{"compound": "K2Cd(SeO4)2·2H2O", "space_group": "No. 2", "method": "r2SCAN meta-GGA", "E_above_hull [meV atom⁻¹]": 0.0, "cohesive energy [eV/atom]": 3.63, "calculated density [g/cc]": 3.42}
{"compound": "YPt3(110) on top of indium antimonide (110)", "method": "r²SCAN+rVV10", "minimum interfacial distance [Å]": 2.54, "dipole-induced potential shift at the interface [eV]": 0.56}